Computed values

formula	symmetry	method	remark	result
Mn2Se3O8	C2/c	PBE+U	-	net magnetic moment 0.00 μB per formula unit
LiNiSi	P4/nmm, tetragonal	DFT (r2SCAN)	-	total spin moment 0.00 μB/formula unit
CrNi$_{5}$	P4/mmm, tetragonal	DFT (r2SCAN)	another spin order may be lower	total spin moment per formula unit 3.36 μB
CeMnCuGe$_{2}$	I$\bar{4}$m2, tetragonal	TM	another spin order may be lower	magnetic moment 3.82 μB/formula unit
CuFeZr$_{2}$O$_{6}$	R3, rhombohedral	LDA+U	another spin order may be lower	total magnetic moment 5.0 μB/formula unit
RhCu4	I4/m	DFT (r2SCAN)	-	total spin moment 0.00 μB/formula unit
Fe$_{3}$Ir$_{5}$CoNi	Pm, monoclinic	TM	doubtful: the cells may be in different spin or electronic states, so their differences needn't come from the stated change; another spin order may be lower	magnetic moment per formula unit 7.07 μB
Gd$_{2}$Pd$_{3}$Si$_{5}$	Ibam, orthorhombic	PBE+U	-	total magnetic moment per formula unit 0.00 μB
Li$_{4}$Ti$_{2}$O$_{5}$	Cmmm, orthorhombic	DFT (r2SCAN)	-	magnetic moment per formula unit 0.00 μB
MoGa$_{2}$	I4/mmm, tetragonal	DFT (r2SCAN)	-	magnetic moment 0.00 μB per formula unit
Li$_{3}$Dy	Fm$\bar{3}$m, cubic	DFT-PBEsol	another spin order may be lower	magnetic moment 4.89 μB per formula unit
NdMn$_{2}$Ge$_{2}$	I4/mmm, tetragonal	DFT (r2SCAN)	4f moments left out	net magnetic moment 0.00 μB/formula unit
CuAl$_{2}$VN$_{4}$	Pmn2$_{1}$, orthorhombic	DFT (r2SCAN)	-	magnetic moment per formula unit 0.00 μB
Fe$_{2}$Co$_{3}$Ge	P$\bar{3}$m1, trigonal	DFT (r2SCAN)	-	total spin moment 10.97 μB per formula unit
RuZn$_{4}$	I4/m, tetragonal	DFT (r2SCAN)	-	net magnetic moment 0.1 μB per formula unit
TaCr2	Fd-3m	r²SCAN+rVV10	-	magnetic moment 0.00 μB/formula unit
Zr2PbC	P63/mmc	DFT (r2SCAN)	-	net magnetic moment per f.u. 0.00 Bohr magnetons
Mn$_{5}$Pd$_{13}$Ge$_{2}$	Amm2, orthorhombic	DFT-PBE	-	magnetic moment 23.12 μB per formula unit
orthorhombic CuGeO$_{3}$	Pmma, orthorhombic	rMS-RPBEl	not the ground state	net moment per formula unit 0.00 μB
MoSeS	Cm	DFT (r2SCAN)	-	net magnetic moment per f.u. 0.00 Bohr magnetons
La$_{3}$YO$_{5}$Te	P3m1, trigonal	DFT (r2SCAN)	-	total magnetic moment 0.00 μB per formula unit
CrHf4N5	R-3m	DFT (r2SCAN)	-	net magnetic moment 2.39 μB/formula unit
CdGaAsSe	R3m, rhombohedral	r²SCAN+rVV10	-	net magnetic moment 0.00 μB/formula unit
TaB	Pnma	DFT (r2SCAN)	-	total spin moment 0.00 μB per formula unit